Calculated properties

HfTeF2 (space group R3m) by PBEsol -> unit cell volume (hexagonal axes, 12 atoms) 189.9 Å³
KZrSbO<sub>5</sub> (space group C2/c, No. 15) by r2SCAN -> cell volume V (32 atoms) 506.7 Å³
Pt<sub>5</sub>In<sub>3</sub> (space group Cmmm, No. 65) by r2SCAN -> unit cell volume 270.2 Å³, number of formula units Z 2
ScTiRuFe (space group F-43m) by AM05 -> cell volume V 226.6 Å³, number of formula units Z 4, volume per atom 14.16 Å³
Zr<sub>2</sub>Ti (space group I4/mmm, No. 139) by PBEsol -> unit cell volume 120.9 Å³, number of atoms in the cell 6, volume per atom 20.16 Å³
PtPd<sub>4</sub>AgAu<sub>3</sub> (space group Imm2, No. 44) by EAM (force field) -> cell volume V 282.0 Å³, number of formula units Z 2
VOSe (space group P2<sub>1</sub>/m, No. 11) by r²SCAN+rVV10 -> volume of the unit cell 179.6 Å³, number of formula units Z 4
GaSc3B2N6 (space group Cm) by PET-OMAD-S (machine-learned potential) -> unit cell volume 268.2 Å³, number of formula units Z 2
GeSi<sub>2</sub>N<sub>4</sub> (space group Pm, No. 6) by PET-MAD-S 1.6 (machine-learned potential) -> unit cell volume 153.9 Å³, number of atoms in the cell 14
SrHfO<sub>3</sub> (space group P4mm, No. 99) by PBEsol -> cell volume V (Z = 1) 68.78 Å³, volume per atom 13.76 Å³
Cu<sub>2</sub>Ga<sub>2</sub>Te<sub>3</sub>Se (space group C2, No. 5) by r²SCAN+rVV10 -> conventional cell volume 407.8 Å³, number of formula units Z 2
CaTiO<sub>3</sub> (space group Cmcm, No. 63) by PBE -> unit cell volume (Z = 8) 458.0 Å³, volume per atom 11.45 Å³
Ta<sub>3</sub>WC<sub>2</sub> (space group P3m1, No. 156) by r2SCAN -> volume of the unit cell 80.64 Å³, number of atoms in the cell 6, volume per atom 13.44 Å³
CsHgBrI<sub>2</sub> (space group P2<sub>1</sub>/m, No. 11) by PET-MAD-S 1.6 (machine-learned potential) -> cell volume V (Z = 2) 463.4 Å³
WK2Br6 (space group Fm-3m) by PBE -> unit cell volume 1198 Å³, number of formula units Z 4
CaNi5GaSi2 (space group Cmcm) by r2SCAN -> unit-cell volume 504.0 Å³, number of formula units Z 4
hexagonal ReB<sub>2</sub> by LDA -> conventional cell volume (Z = 2) 53.04 Å³, volume per atom 8.840 Å³
CaAl<sub>2</sub>GaSi (space group I4mm, No. 107) by PBEsol -> unit cell volume 190.5 Å³, number of atoms in the cell 10
BaSr<sub>2</sub>O<sub>3</sub> (space group Immm, No. 71) by MACE-MPA-0 (machine-learned potential) -> volume of the conventional unit cell (Z = 2) 242.1 Å³
TaMoN<sub>2</sub> (space group P321, No. 150) by PBEsol -> unit cell volume 131.2 Å³, number of atoms in the cell 12, volume per atom 10.93 Å³
Li<sub>2</sub>HfZn<sub>2</sub>In (space group I4/mmm, No. 139) by PET-OMAD-S (machine-learned potential) -> volume of the conventional unit cell 391.7 Å³, number of atoms in the cell 24
Ir<sub>7</sub>Pb (space group Fm-3m, No. 225) by SG4 -> conventional cell volume (32 atoms) 477.2 Å³
Ni<sub>2</sub>PtAg<sub>3</sub>Bi<sub>6</sub> (space group R-3, No. 148) by r2SCAN -> cell volume (hexagonal axes, Z = 3) 837.2 Å³
In2Ga2B4AsP7 (space group P1) by PBEsol -> unit-cell volume (Z = 1) 266.5 Å³, volume per atom 16.65 Å³
BaAg2 (space group I41/amd) by r2SCAN -> unit cell volume 363.2 Å³, number of atoms in the cell 12, volume per atom 30.27 Å³
GdPd2In (space group Fm-3m) by optB88-vdW+U -> cell volume V 319.7 Å³, number of atoms in the cell 16
TaWC<sub>2</sub> (space group P4/mmm, No. 123) by PET-OMAD-S (machine-learned potential) -> cell volume V 42.42 Å³, number of formula units Z 1, volume per atom 10.61 Å³
L10 PtCo by PBEsol (remark: not the ground state) -> conventional cell volume (2 atoms) 25.59 Å³
LiAgSO<sub>4</sub> (space group I-4, No. 82) by MACE-MPA-0 (machine-learned potential) -> unit cell volume 207.5 Å³, number of formula units Z 2, volume per atom 14.82 Å³
YScB<sub>4</sub> (space group Pmmm, No. 47) by PBEsol -> volume of the conventional unit cell (Z = 1) 65.25 Å³
beta-ZrNBr by r2SCAN -> volume of the unit cell (hexagonal axes) 350.1 Å³, number of formula units Z 6, volume per atom 19.45 Å³
MoReS<sub>4</sub> (space group Cm, No. 8) by PBE+D3(BJ) -> unit cell volume (12 atoms) 204.6 Å³